AlCr₄Te₄ (space group I4/m, no. 87); r2SCAN; unit cell volume: 409.5 Å³; number of formula units Z: 2; volume per atom: 22.75 Å³
B2 rhodium aluminide (space group Pm-3m, no. 221); rev-vdW-DF2; cell volume: 26.65 Å³; number of formula units Z: 1
Zn30GeTe24S5 (space group C2); HSEsol; unit cell volume: 3142 Å³; number of atoms in the cell: 120
TaPd2 (space group Immm); r2SCAN+SOC; volume of the unit cell: 93.22 Å³; number of formula units Z: 2
Pt5Cu (space group C2/m); r2SCAN; unit-cell volume (Z = 2): 177.0 Å³
La2YIn3Te6 (space group C2/m); r2SCAN; conventional cell volume (24 atoms): 872.1 Å³
Ba₂CoNaN (space group P4/mmm, no. 123); HSE06; conventional cell volume (Z = 1): 124.9 Å³; volume per atom: 24.97 Å³
HfSe (space group P6₃/mmc, no. 194); SOGGA; unit cell volume: 73.66 Å³; number of atoms in the cell: 4
MnPt₆Ni₅ (space group Immm, no. 71); r2SCAN; unit cell volume (Z = 2): 321.8 Å³
SrCuFeB₂ (space group I-4m2, no. 119); HSE06 (remark: doubtful); unit cell volume (10 atoms): 150.5 Å³; volume per atom: 15.05 Å³
In₂Ga₂Hf₅O₁₆ (space group C2/m, no. 12); r2SCAN; cell volume (Z = 2): 642.5 Å³; volume per atom: 12.85 Å³
V₃PtN (space group Pm-3m, no. 221); PET-MAD-S 1.6 (machine-learned potential); cell volume (5 atoms): 60.32 Å³
Cs₂AgTaSe₄ (space group Fddd, no. 70); r2SCAN; unit-cell volume (Z = 8): 2322 Å³
TlTaSe₃ (space group Pnma, no. 62); r2SCAN+D3(BJ)-ATM; volume of the unit cell (Z = 4): 518.9 Å³; volume per atom: 25.94 Å³
RuFeP₂ (space group P2₁/m, no. 11); PBEsol; unit cell volume (Z = 2): 96.42 Å³
TaW4Mo (space group P-3m1); r2SCAN; unit-cell volume: 96.71 Å³; number of atoms in the cell: 6